Calculated properties

[G0W0@HSE06 with spin-orbit coupling] antiperovskite Ba3SnO: signed inversion gap at the G0W0 level (negative when bands are inverted) = -0.45 eV, G₀W₀ margin of the topological class = 0.45 eV, persistent inversion energy in the single-shot GW approximation = 0.00 eV
[G0W0@HSE06 with spin-orbit coupling] Bi1 Cd1 Li1 (space group #186): signed inversion gap at the G0W0 level (negative when bands are inverted) = 0.16 eV, persistent inversion energy in the single-shot GW approximation = 0.16 eV